Simulation summary

| formula | symmetry | method | remark | result |
|---|---|---|---|---|
| Mg5Au6In | Immm | DFT-r2SCAN | - | unit cell volume 428.9 Å³; number of formula units Z 2; volume per atom 17.87 Å³ |
| Ti12Cu3Ni | I4/mmm | HSE12s | - | cell volume (Z = 2) 500.5 Å³ |
| CdCr2GeO6 | R3 | DFT-r2SCAN | - | cell volume V (hexagonal axes) 311.8 Å³; number of formula units Z 3; volume per atom 10.39 Å³ |
| Ti4BN2 | P-1 | DFT-r2SCAN | - | cell volume 311.6 Å³; number of formula units Z 4; volume per atom 11.13 Å³ |
| ZnTe | P6422 | PET-MAD-S 1.6 (machine-learned potential) | - | volume of the unit cell 155.7 Å³; number of formula units Z 3 |
| Rb6KO | C2/c | DFT-r2SCAN | - | unit cell volume (Z = 4) 2148 Å³; volume per atom 67.11 Å³ |
| LaPtH4 | Immm | r2SCAN+rVV10 | - | cell volume (Z = 2) 136.1 Å³; volume per atom 11.34 Å³ |
| LaPdSn2 | Pnma | DFT-r2SCAN | - | unit cell volume 393.2 Å³; number of atoms in the cell 16 |
| Lu2NiAg | P4/mmm | DFT-r2SCAN | - | unit cell volume (4 atoms) 79.16 Å³ |
| TaIr7 | Fm-3m | SevenNet-0 (machine-learned potential) | - | volume of the unit cell (Z = 4) 477.5 Å³ |
| Fe3Ni4Ga | I4/mmm | DFT-r2SCAN | - | unit-cell volume 182.7 Å³; number of atoms in the cell 16; volume per atom 11.42 Å³ |
| HfZrO2 | P321 | DFT-HSE06 | - | volume of the unit cell 150.7 Å³; number of formula units Z 3; volume per atom 12.56 Å³ |
| LaTi2B2 | I4/mmm | OFR2 | - | unit cell volume (Z = 2) 167.6 Å³ |
| AgAl | Pm-3m | DFT-r2SCAN | - | conventional cell volume 32.81 Å³; number of atoms in the cell 2 |
| FeCo2Ir2 | P63/mmc | DFT-r2SCAN | - | volume of the unit cell 126.2 Å³; number of formula units Z 2 |
| Co2Pt2Al | C2/m | DFT-PBEsol | - | unit-cell volume (10 atoms) 129.3 Å³ |
| Pd5Ag4 | C2/m | DFT-PBEsol | - | unit cell volume 277.2 Å³; number of formula units Z 2 |
| double perovskite Ba2LuRuO6 | - | optPBE-vdW | - | conventional cell volume 584.0 Å³; number of formula units Z 4 |
| BaAgCuS2 | Cmme | DFT-r2SCAN | - | unit-cell volume 440.2 Å³; number of formula units Z 4 |
| Pt2LiIn | P4/mmm | DFT-PBEsol | - | volume of the conventional unit cell 61.00 Å³; number of formula units Z 1 |
| CaCuAsN | P4/nmm | DFT (LDA) | - | unit-cell volume 119.5 Å³; number of formula units Z 2 |
| SiGe | Imm2 | Tersoff (force field) | - | volume of the unit cell 181.3 Å³; number of atoms in the cell 8 |
| Ca2NdRuO6 | Fm-3m | DFT-r2SCAN | doubtful: the cell isn't fully relaxed | volume of the conventional unit cell (Z = 4) 559.6 Å³ |
| VPd7 | I4/mmm | DFT-r2SCAN | - | unit-cell volume (16 atoms) 233.8 Å³; volume per atom 14.61 Å³ |